{"compound": "Ag₂CuAsS₄", "space_group": "I4̄", "method": "r2SCAN+rVV10", "volume of the conventional unit cell [Å³]": 330.2, "number of formula units Z": 2, "volume per atom [Å³]": 20.64}